{"formula": "Sr2MgPd4In3", "sg": "P-4m2", "xc": "r²SCAN", "calculated band gap [eV]": 0.00}
{"formula": "cubic Y2O3", "sg": "Ia-3", "case": "Mg on Y's site, site 24d at 0.28 0 0.25, in the growth that favours it most", "xc": "r2SCAN with HSE06 band edges", "remark": "further charges may be stable", "formation energy with Fermi level in mid gap [eV]": 0.85}
{"formula": "In5NAs4", "sg": "R3m", "xc": "LDA", "density of states within about 0.2 eV of the Fermi level [states/eV per atom]": 0.095}
{"formula": "V6FeAl", "sg": "Pm-3", "xc": "r²SCAN", "mean field temperature [K]": 327, "Curie Weiss temperature [K]": -806, "magnon bandwidth [meV]": 212}
{"formula": "PtGaSi", "sg": "P4/nmm", "xc": "r²SCAN", "density of states within about 0.4 eV of the Fermi level [states/eV per atom]": 0.319}
{"formula": "Rb2MnBr5", "sg": "I4mm", "xc": "r2SCAN+U+rVV10", "nearest neighbours (Mn–Br) [Å]": 2.48, "nearest neighbours (Rb–Br) [Å]": 3.59}
{"formula": "Sc6MgIn", "sg": "P4/mmm", "xc": "r²SCAN", "interband ε2 (0.5 eV)": 55, "interband ε2 (0.75 eV)": 49, "interband ε2 (1 eV)": 34, "interband ε2 (1.25 eV)": 30, "interband ε2 (1.5 eV)": 20, "interband ε2 (2 eV)": 13}
{"formula": "NaTaOCl4", "sg": "C2", "case": "-1.6% biaxial strain in the (100) plane", "xc": "HSE06+D3(BJ)", "lowest optical phonon at the zone centre (negative if imaginary) [cm⁻¹]": 40.98}
{"formula": "AuSn5Te4", "sg": "I4/mmm", "xc": "r2SCAN+rVV10", "formation energy [eV per atom]": -0.19}
{"formula": "CoPd4Zn5", "sg": "P4/mmm", "xc": "r²SCAN", "calculated band gap [eV]": 0.00}
{"formula": "Y2FeIrSi2", "sg": "P-4m2", "xc": "r²SCAN", "magnetic moment [μB per atom]": 0.01}
{"formula": "Gd2ZrO5", "sg": "Cmcm", "xc": "r²SCAN", "mean linear thermal expansion at 300 K [ppm/K]": 4.3, "mean linear thermal expansion from 300 to 1000 K [ppm/K]": 5.3, "fully quasi harmonic thermal expansion at 300 K [ppm/K]": 4.4, "mean Gruneisen parameter at 300 K": 0.88, "thermal pressure at 300 K [MPa/K]": 1.8, "zero point swelling [% of volume]": 0.51}
{"formula": "TiIrGe", "sg": "P-6m2", "xc": "r²SCAN", "elastic constant (C11) [GPa]": 383, "elastic constant (C12) [GPa]": 241, "elastic constant (C13) [GPa]": 73.4, "elastic constant (C33) [GPa]": 354, "elastic constant (C44) [GPa]": 63.4}
{"formula": "Tl3Cr2UTe6", "sg": "C2/m", "xc": "r2SCAN+rVV10", "resistivity times mean free path along worst axis [×10⁻¹⁶ Ω m²]": 120, "spin polarisation of current [%]": 83}
{"formula": "Y5RhIr4", "sg": "P4/mmm", "xc": "r²SCAN", "formation energy [eV per atom]": -0.87}
{"formula": "WNi2", "sg": "Immm", "xc": "r²SCAN", "absorption of a small sphere in water (400 to 700 nm) [μm²/μm³]": 8.6, "absorption of a small sphere in water (700 to 1350 nm) [μm²/μm³]": 3.4}
{"formula": "Ru2PtAl3", "sg": "P4/mmm", "xc": "HSE06", "density of states within about 0.2 eV of the Fermi level [states/eV per atom]": 0.243}
{"formula": "Rb3AcNp2O9", "sg": "P-3m1", "xc": "HSE06", "calculated band gap [eV]": 3.61}
{"formula": "Na4Cu2S3", "sg": "I4_1/a", "xc": "r²SCAN", "mean Bader charge (Na) [e]": 0.85, "mean Bader charge (Cu) [e]": 0.25, "mean Bader charge (S) [e]": -1.30}
{"formula": "KAs", "sg": "P212121", "xc": "r2SCAN+rVV10 shifted to the HSE06 gap", "calculated onset above band gap [eV]": 0.02, "onset of direct absorption at 10 per μm [eV]": 2.00, "direct absorption at 589 nm [per μm]": 13, "efficiency of an ideal solar cell 0.5 μm thick by direct absorption [%]": 32.3}
{"formula": "CrNbO4 (chromium niobate)", "sg": "P2/c", "xc": "r2SCAN with spin–orbit coupling", "orbital moments (spins along b, Cr) [μB]": -0.028}
{"formula": "Pb4Sb2S", "sg": "I4/mmm", "xc": "HSE06", "remark": "doubtful: it includes the strain energy of another functional's geometry", "formation energy [eV per atom]": 0.11}
{"formula": "an amorphous solid of 64.0% SiO2, 36.0% Li2O by moles", "xc": "r2SCAN+rVV10", "remark": "a learned potential made the glass; this method failed its lab check; its conductivities tend to be low", "Allen-Feldman thermal conductivity (100 K) [W/(m K)]": 0.468, "Allen-Feldman thermal conductivity (150 K) [W/(m K)]": 0.683, "Allen-Feldman thermal conductivity (200 K) [W/(m K)]": 0.837, "Allen-Feldman thermal conductivity (250 K) [W/(m K)]": 0.947, "Allen-Feldman thermal conductivity (400 K) [W/(m K)]": 1.13, "Allen-Feldman thermal conductivity (500 K) [W/(m K)]": 1.20}
{"formula": "RbHSeO4 (rubidium hydrogen selenate)", "sg": "P1", "xc": "r²SCAN", "formation energy [eV per atom]": -1.19}
{"formula": "C13H16O3", "sg": "P2_1", "xc": "r2SCAN+rVV10", "energy above hull [meV/atom]": 141, "cohesive energy [eV/atom]": 4.83, "density [g/cm³]": 1.35}
{"formula": "LuOAt", "sg": "P4/nmm", "xc": "r2SCAN+rVV10", "energy above hull [meV/atom]": 0.0, "density [g/cm³]": 9.35, "formation energy with spin-orbit coupling [eV/atom]": -2.736}
{"formula": "Al4B6O15", "sg": "R3", "case": "neutral Al vacancy, site 9b at 0.02 0.77 0.06, Al-rich", "xc": "r²SCAN", "unrelaxed formation energy [eV]": 14.51, "change of net moment [μB]": 1}
{"formula": "MnFeSe2", "sg": "P-4m2", "case": "evaluated at temperature T = 300 K", "xc": "r2SCAN+rVV10", "lattice thermal conductivity [W/(m K)]": 8.0, "isotopically pure lattice thermal conductivity [W/(m K)]": 8.1, "lattice thermal conductivity in 100 nm grains [W/(m K)]": 4.8, "lattice thermal diffusivity [mm²/s]": 4.5, "isochoric heat capacity [MJ/(m³ K)]": 1.77, "heat capacity weighted anharmonic linewidth percent of frequency": 1.0}
{"formula": "Fe2CuGa", "sg": "P4/mmm", "xc": "r²SCAN", "electrons per atom (filled shells, Fe 3d)": 6.8, "band centre from the Fermi level (filled shells, Fe 3d) [eV]": -2.72, "electrons per atom (filled shells, Cu 3d)": 9.7, "band centre from the Fermi level (filled shells, Cu 3d) [eV]": -3.57, "electrons per atom (filled shells, Ga 4s)": 1.3, "band centre from the Fermi level (filled shells, Ga 4s) [eV]": -7.37}
{"formula": "Hf3N4", "sg": "C2/m", "case": "at 300 K", "xc": "r²SCAN", "median free path (heat carriers) [nm]": 34, "median speed (heat carriers) [km/s]": 2.9, "median lifetime (heat carriers) [ps]": 13}
{"formula": "ZrInSn", "sg": "Cmcm", "xc": "r²SCAN", "density of states within about 0.2 eV of the Fermi level [states/eV per atom]": 0.480}
{"formula": "AsSeCl", "sg": "P2_1/m", "xc": "HSE06+D3(BJ)", "formation energy [eV per atom]": -0.38}